DFT results

ordered Cd0.5Zn0.5Te (P3m1)
functional: LDA
cell volume V (4 atoms): 121.9 Å³